Tl5Ag3(P2S6)2 [C2/c], Pd on Ag's site; the study of a defect (r2SCAN+rVV10, against HSE06's band edges); ΔEf of the defect at midgap under optimal growth conditions for its formation 0.86 eV
pyrite-type GeN2 [Pa-3], Ir on Ge's site; the study of a defect (r2SCAN, against HSE06's band edges); ΔEf of the defect at midgap under optimal growth conditions for its formation 0.05 eV
monoclinic Ge1 O5 Sn3 [P2₁], interstitial nitrogen; the study of a defect (r2SCAN, against HSE06's band edges); ΔEf of the defect at midgap under optimal growth conditions for its formation 2.43 eV; formation energy of the interstitial with the Fermi level at midgap, referenced to the pure element 1.40 eV